Simulation summary

## Ni2PtRb2S4 (Fmmm)
HSE06 results
calculated least direct gap: 2.37 eV
calculated band gap with spin-orbit coupling: 2.19 eV
calculated least direct gap with spin-orbit coupling: 2.31 eV